Calculated properties

| Formula | Symmetry | Case | Theory | Mean in-plane stress, positive in tension [GPa] |
|---|---|---|---|---|
| NaSbS2 | C2/m | +1.5% biaxial strain in the (001) plane | PBEsol | 1.478 |
| Cd3Zn2Te5 | Cm | +1.6% biaxial strain in the (100) plane, other dimensions held | r2SCAN | 1.489 |